Simulation summary

formula  space group  system  theory  result
monoclinic AgCuO2  C2/m  S(O) center, in equilibrium with the phases into which the crystal would decompose  r2SCAN with HSE06 band edges  defect formation energy ΔH_D,q (q = 0, E_F = E_V) 6.34 eV
hexagonal Ba5Re3O15Cl  P6_3cm  Cl(i) center, in the growth that favours it most  r2SCAN with HSE06 band edges  defect formation energy ΔH_D,q (q = 0, E_F = E_V) 2.62 eV; defect formation energy ΔH_D,q (q = -1, E_F = E_V) 4.57 eV